DFT results

Compound, Symmetry, Functional, Result
RuCoBa₂O₆, I4/mmm, r2SCAN+U, nearest-neighbour Ru–O distance 1.94 Å; nearest-neighbour Co–O distance 1.98 Å; nearest-neighbour Ba–O distance 2.83 Å
TiNiS₂, Pnma, DFT-r2SCAN, nearest-neighbour Ni–S distance 2.17 Å; nearest-neighbour Ti–S distance 2.42 Å
Ni₆P₇O₂₄, P2₁/m, r2SCAN+U, nearest-neighbour P–O distance 1.49 Å; nearest-neighbour Ni–O distance 1.97 Å
Sn₃AgK₃Se₈, P4/nbm, r2SCAN+rVV10, nearest-neighbour Sn–Se distance 2.50 Å; nearest-neighbour Ag–Se distance 2.77 Å; nearest-neighbour K–Se distance 3.31 Å
Bi₂AgS₃Cl, P2₁/m, DFT-r2SCAN, nearest-neighbour Bi–S distance 2.59 Å; nearest-neighbour Ag–S distance 2.71 Å; nearest-neighbour Bi–Cl distance 3.01 Å
Fe₉HfSc₂, R3̄m, DFT-r2SCAN, nearest-neighbour Fe–Fe distance 2.43 Å; nearest-neighbour Hf–Fe distance 2.85 Å; nearest-neighbour Sc–Fe distance 2.87 Å
U₂NaSe₆, Immm, r2SCAN+rVV10, nearest-neighbour Se–Se distance 2.71 Å; nearest-neighbour U–Se distance 2.88 Å; nearest-neighbour Na–Se distance 3.13 Å
CuYTe₂, P3m1, r2SCAN+rVV10, nearest-neighbour Cu–Te distance 2.58 Å; nearest-neighbour Y–Te distance 3.02 Å
Ga₂ZnAg₂Mg₄, P1̄, DFT-r2SCAN, nearest-neighbour Ga–Ga distance 2.54 Å; nearest-neighbour Ag–Zn distance 2.75 Å; nearest-neighbour Mg–Ag distance 2.77 Å; nearest-neighbour Mg–Zn distance 2.78 Å
MnK₂Br₄Cl₂, I4/mmm, r2SCAN+U+rVV10, nearest-neighbour Mn–Cl distance 2.28 Å; nearest-neighbour Mn–Br distance 2.47 Å; nearest-neighbour K–Br distance 3.51 Å
TiCoIrAl, F-43m, DFT-r2SCAN, nearest-neighbour Co–Al distance 2.59 Å; nearest-neighbour Ti–Co distance 2.59 Å; nearest-neighbour Ti–Ir distance 2.59 Å
GaRuSr₂, R3m, r2SCAN+rVV10, nearest-neighbour Ru–Ga distance 2.46 Å; nearest-neighbour Sr–Ru distance 3.23 Å; nearest-neighbour Sr–Ga distance 3.24 Å
Rb2TeBr2Cl4, I4/m, r2SCAN+rVV10, nearest-neighbour Te–Cl distance 2.55 Å; nearest-neighbour Te–Br distance 2.71 Å; nearest-neighbour Rb–Cl distance 3.44 Å
Ag2CrCl6, P-1, r2SCAN+U+rVV10, nearest-neighbour Cr–Cl distance 2.34 Å; nearest-neighbour Ag–Cl distance 2.56 Å
molybdenum tetrabromide (MoBr₄), Cmc2₁, r2SCAN+U+rVV10, nearest-neighbour Mo–Br distance 2.48 Å
C9H5ClCrO3, P212121, r2SCAN+rVV10, nearest-neighbour H–C distance 1.08 Å; nearest-neighbour C–O distance 1.16 Å; nearest-neighbour C–C distance 1.41 Å; nearest-neighbour C–Cl distance 1.73 Å; nearest-neighbour Cr–C distance 1.81 Å